* Ag$_{7}$Mn (#2): DFT (PBEsol) unit-cell volume 131.1 Å³, number of formula units Z 1, volume per atom 16.39 Å³